Computed values

Task: estimate the r²SCAN-L result for Zr₃PtPd₂Al₃ [P-62m, no. 189].
Answer: density of states within about 0.2 eV of the Fermi level 0.697 states/eV per atom

Q: What does r2SCAN give for K₄Au₄SnPb [C2, no. 5]?
A: The density of states within about 0.2 eV of the Fermi level is 0.258 states/eV per atom.

Q: What does r2SCAN give for Ni₂In [Cmcm, no. 63] (-1.5% strain applied along the [100] axis)?
A: The density of states within about 0.2 eV of the Fermi level is 0.691 states/eV per atom, the energy relative to the unstrained cell is 0.571 meV/atom and the uniaxial stress, positive in tension is -0.737 GPa.

Q: What does r2SCAN give for VMo₅Al₂ [P-4m2, no. 115]?
A: The density of states within about 0.2 eV of the Fermi level is 0.325 states/eV per atom.